Computed values

DFT (r2SCAN) predicts that AcIr2Al2 (space group P4/nmm) has a conventional cell volume (10 atoms) of 196.6 Å³ and a volume per atom of 19.66 Å³.